Simulation summary

When CsPd4Se2Cl4 (I-42m) is calculated with DFT-r2SCAN, the unit cell volume is 581.7 Å³, the number of atoms in the cell is 22 and the volume per atom is 26.44 Å³.
We ran PET-OMAD-S (machine-learned potential) on In2Al2AsBi3 (P3m1) and found that its unit cell volume (Z = 1) is 258.8 Å³.